Ba3Zn2Pb4 (No. 12) was studied in hybrid DFT (HSE06), where its conventional cell volume equals 627.8 Å³ and its number of formula units Z equals 2.
Pb2BeCd3Se6 (P3m1) was studied in PET-MAD-S 1.6 (machine-learned potential), where its cell volume V equals 355.7 Å³, its number of atoms in the cell equals 12 and its volume per atom equals 29.64 Å³.
Within DFT-PBEsol, InB4N2As3 (No. 160) is found to have a unit cell volume (hexagonal axes) of 367.9 Å³ and a number of formula units Z of 3.
ThNF (No. 166) was studied in DFT-PBEsol, where its unit cell volume (hexagonal axes) equals 276.0 Å³, its number of atoms in the cell equals 18 and its volume per atom equals 15.33 Å³.